DFT results

AlMgAgTe<sub>3</sub> in C222<sub>1</sub>, #20, carriers: holes
functional: HSE06 with spin-orbit coupling where it matters, at 300 K
density of states effective mass of holes calculated with the HSE06 hybrid functional: 0.63 m_e

Zr8CO3 in C2/m
functional: r2SCAN
mean interband ε″ (800–2500 nm): 26